intermetallic SrCaSn (Pnma) by DFT (r2SCAN) -> shear modulus 22 GPa, Young's modulus 53 GPa